Calculated properties

[r2SCAN] ScCuGa (P-62m): electron occupation of the 3d subshell per scandium atom = 1.9, band center ε_3d − EF of occupied Sc states = -2.01 eV, electron occupation of the 3d subshell per copper atom = 9.6, band center ε_3d − EF of occupied Cu states = -3.67 eV, electron occupation of the 4s subshell per gallium atom = 1.2, band center ε_4s − EF of occupied Ga states = -6.67 eV
[r2SCAN] ferroelectric cesium dihydrogen arsenate: electron occupation of the 5p subshell per cesium atom = 6.0, occupied Cs 5p band center relative to the valence band maximum = -5.53 eV, electron occupation of the 1s subshell per hydrogen atom = 0.4, occupied H 1s band center relative to the valence band maximum = -6.33 eV, electron occupation of the 4s subshell per arsenic atom = 0.6, occupied As 4s band center relative to the valence band maximum = -8.29 eV
[r2SCAN] Sn5As4P (I4/mmm): electron occupation of the 5s subshell per tin atom = 1.6, band center ε_5s − EF of occupied Sn states = -6.84 eV, electron occupation of the 5p subshell per tin atom = 2.1, electron occupation of the 4s subshell per arsenic atom = 1.7, band center ε_4s − EF of occupied As states = -10.86 eV, electron occupation of the 4p subshell per arsenic atom = 3.6
[r2SCAN+U] SrCuMgF6 (C2/c, no. 15): electron occupation of the 3d subshell per copper atom = 9.1, occupied Cu 3d band center relative to the valence band maximum = -3.03 eV, electron occupation of the 2p subshell per fluorine atom = 5.8, occupied F 2p band center relative to the valence band maximum = -2.97 eV
[r2SCAN] CrRh4 (I4/m, no. 87): electron occupation of the 3d subshell per chromium atom = 4.8, band center ε_3d − EF of occupied Cr states = -2.32 eV, electron occupation of the 4d subshell per rhodium atom = 8.2, band center ε_4d − EF of occupied Rh states = -3.09 eV
[r2SCAN] Zr2VMn3 (P6_3/mmc, no. 194): electron occupation of the 4d subshell per zirconium atom = 3.2, band center ε_4d − EF of occupied Zr states = -1.84 eV, electron occupation of the 3d subshell per vanadium atom = 3.9, band center ε_3d − EF of occupied V states = -1.81 eV, electron occupation of the 3d subshell per manganese atom = 5.7, band center ε_3d − EF of occupied Mn states = -2.34 eV
[r2SCAN] Zr2Sb (C2/m, no. 12): electron occupation of the 4d subshell per zirconium atom = 3.2, band center ε_4d − EF of occupied Zr states = -1.85 eV, electron occupation of the 5s subshell per antimony atom = 1.4, band center ε_5s − EF of occupied Sb states = -10.39 eV, electron occupation of the 5p subshell per antimony atom = 3.6, band center ε_5p − EF of occupied Sb states = -3.80 eV
[r2SCAN+U] Ca2Mn2Si3O12 (I41/acd): electron occupation of the 3d subshell per manganese atom = 4.7, occupied Mn 3d band center relative to the valence band maximum = -4.26 eV, electron occupation of the 3p subshell per silicon atom = 0.9, occupied Si 3p band center relative to the valence band maximum = -4.47 eV, electron occupation of the 2p subshell per oxygen atom = 5.1, occupied O 2p band center relative to the valence band maximum = -2.89 eV